| crystal | symmetry | functional | remark | ΔE_mix vs. P4/mmm AuCu and P4/mmm AuAg [meV per atom] |
|---|---|---|---|---|
| monoclinic Au₃Cu₂Ag | C2/m, monoclinic | GGA-PBEsol | doubtful: the cell and its end members may not have kept one structure | 31.34 |